Simulation summary

Sc13Hf3 [Amm2] | r2SCAN meta-GGA | unit cell volume 776.6 Å³ | number of formula units Z 2